Calculated properties

C₈H₄P₂ (space group No. 14) by r2SCAN+D3(BJ) (remark: doubtful: it relaxed to a cell whose proportions differ from the given one's by over 8%) => directional harmonic mean hole mass ⟨1/m_h*⟩⁻¹ 1.571 m₀
Y₂CdGe₂ (space group No. 127), n-type conduction by r2SCAN+SOC (remark: The undoped crystal's own electrons and holes change the coefficient by 10 μV/K or more up to 10²¹ per cm³ at 300 K, up to 10²¹ at 600 K and up to 10²¹ at 900 K, and the second set's often at heavier doping and lower temperature too. Those values, of which some even have their sign reversed, hang on the overlap, and on giving electrons and holes the same relaxation time. r2SCAN can close a real gap. HSE06 gives these bands no gap) => maximum PF/τ at 300 K 0.034 ×10¹⁰ W/(m K² s)
zircon-type HfSiO₄ (space group No. 141), Zn hopping between interstitial positions, q=+2 by r2SCAN meta-GGA => E_m along [0 0 1] 0.04 eV, 3D migration energy E_m (upper bound) 2.15 eV
Rb₃Bi₃Te₂SSe₃ (space group No. 8) by DFT (PBEsol) => Debye temperature from elastic constants 177.6 K
Mg3Lu4Al (space group P4/mmm), +1.2% biaxial strain in the (001) plane by EV93 => electronic DOS in a window of about ±0.2 eV centered on the Fermi energy 0.751 states/eV per atom
BiS₂ (space group No. 12) by HSE06+SOC => S (undoped, τ ∝ 1/DOS, 600 K) -482 μV/K, S (undoped, τ ∝ 1/DOS, 900 K) -260 μV/K
pachnolite (NaCaAlF₆·H₂O) by r2SCAN meta-GGA => energy above the hull (EAH) 0.0 meV per atom, cohesive energy E_c 4.77 eV atom⁻¹, density 3.01 g/cm³; vs lab value: density = 2.98 g/cm³ (pachnolite)
Li2Mo3S4 (space group P1) by r2SCANh => atomic volume 16.4 Å³ per atom
Y₂RhB₁₀ (space group No. 55) by r2SCAN meta-GGA => shear modulus 114 GPa, modulus of elasticity in tension 286 GPa, Poisson's ratio (μ) 0.26, density 4.86 g/cm³, bulk modulus (K) 195 GPa, universal anisotropy index A^U 1.4
BaSrCu₄ (space group No. 71) by r2SCAN meta-GGA => heat of formation -0.01 eV atom⁻¹
SrNb₄O₆ (space group No. 123) by r2SCAN meta-GGA => elastic tensor component C11 467 GPa, elastic tensor component C12 99.2 GPa, elastic tensor component C13 103 GPa, elastic tensor component C33 314 GPa, elastic tensor component C44 83.1 GPa, elastic tensor component C66 116 GPa
cubic In₂O₃, Mo-vacancy pair (Mo_In–V_In) by HSE06 hybrid DFT => pairing energy (> 0 is attractive) for E_F at midgap 1.51 eV, pairing energy (> 0 is attractive) for E_F at the CBM 2.58 eV, pairing energy (> 0 is attractive) for neutral pair from neutral constituents 4.13 eV
HfAuAgZn (space group No. 216) by optB86b-vdW => lowest optical phonon frequency at Γ (imaginary shown as negative) 101.8 cm-1
Cu2O (space group Pn-3m) by r2SCAN meta-GGA => lattice thermal conductivity along the most conductive direction at 300 K (BTE, r2SCAN) 3.86 W/(m·K)
LaTiSbO₆ (space group No. 149) by r2SCAN meta-GGA => average on-site force constant of La 138 N/m, average on-site force constant of Ti 337 N/m, average on-site force constant of Sb 598 N/m, average on-site force constant of O 208 N/m
Y₃GeO₅(OH)₃ (space group No. 11) by r2SCAN meta-GGA => O 2p electron count per atom (filled states) 5.0, occupied O 2p band center relative to the valence band maximum -2.00 eV, H 1s electron count per atom (filled states) 0.3, occupied H 1s band center relative to the valence band maximum -5.33 eV
hexagonal BeO(11-20) on top of tetragonal SnO₂(100) by r2SCAN+rVV10 => work of interfacial separation 0.793 J m-2, minimum interfacial distance 1.71 Å, potential step due to the interface dipole -0.401 eV
MgZn₂Fe₃O₈ (space group No. 166) by r2SCAN+U => magnetization M 0.00 μB per atom
YScW4 (space group F-43m) by r2SCAN meta-GGA => mean atoms-in-molecules (AIM) basin volume for Y 14.6 Å³, mean atoms-in-molecules (AIM) basin volume for Sc 11.4 Å³, mean atoms-in-molecules (AIM) basin volume for W 22.3 Å³
MoMn₂B₄ (space group No. 71) by DFT (PBEsol) => spin-resolved e-ph coupling parameter λ (minority spin) 0.46, transport EPC parameter in the minority spin channel 0.49
B2 FeAl by revPBE+D3 => rigidity modulus μ of the isotropic aggregate 115 GPa, isotropic modulus of elasticity E 288 GPa, ν (polycrystalline) 0.254, elastic constant C11 285 GPa, elastic constant C12 150 GPa, elastic constant C13 150 GPa; vs lab value: Young's modulus = 263 GPa (ordered bcc)
MnPt₅ (space group No. 12) by r2SCAN meta-GGA => Mn 3d electron count per atom (filled states) 5.5, occupied Mn 3d band center relative to the Fermi level -3.02 eV, Pt 5d electron count per atom (filled states) 9.0, occupied Pt 5d band center relative to the Fermi level -3.41 eV
LaY₂Te₄ (space group No. 63) by r2SCAN+rVV10 => average interband ε₂ between 800 and 2500 nm 6.4
Zr₂Ni₂Sn (space group No. 136) by r2SCAN meta-GGA => per-axis rms displacement of Zr atoms from equilibrium at 0 K 0.037 Å, per-axis rms displacement of Ni atoms from equilibrium at 0 K 0.043 Å, per-axis rms displacement of Sn atoms from equilibrium at 0 K 0.035 Å
Cs₂In₂Bi₂O (space group No. 12) by r2SCAN+rVV10 => Cs 5p electron count per atom (filled states) 5.9, occupied Cs 5p band center relative to the valence band maximum -9.04 eV, In 5s electron count per atom (filled states) 1.1, occupied In 5s band center relative to the valence band maximum -5.08 eV, In 5p electron count per atom (filled states) 1.5, occupied In 5p band center relative to the valence band maximum -3.52 eV
Ag2InGaS4 (space group I-4), Mg on Ga's site by r2SCAN with HSE06 band edges => trap level E_t − E_v (-/0) 0.10 eV, trap depth E_c − E_t (-/0) 1.73 eV
SrMg₂Sn₂ (space group No. 139) by MACE-MPA-0 (machine-learned potential) => G_VRH 17.39 GPa, Hill-averaged Young's modulus 44.69 GPa, elastic constant C11 63.59 GPa, elastic constant C12 16.01 GPa, elastic constant C13 20.64 GPa, elastic constant C33 70.58 GPa
CsRbReO₄ (space group No. 82) by r2SCAN meta-GGA => heat of formation -1.83 eV atom⁻¹
alpha-quartz SiO₂ (space group No. 154), C-O pair (C_Si–Oᵢ) by r2SCAN meta-GGA => trap level E_t − E_v (0/+) 0.94 eV
Li6Au5Cd (space group Immm) by r2SCAN meta-GGA => hyperbolic window width 0.00 eV, average interband ε₂ between 800 and 2500 nm 27
WO3 (space group P3) by HSEsol => calculated VBM–CBM gap 3.00 eV; vs lab value: WO3 (phase not stated): band gap = 2.6 eV (direct)
alpha-Mg₂V₂O₇, Mo dopant on a vanadium site (Mo_V), crystallographic site 4e, x/a = 0.36, y/b = 0.74, z/c = 0.03 by r2SCAN with HSE06 band edges (remark: further charges may be stable) => emission bandwidth at 300 K for hole capture by a center of charge 0 0.55 eV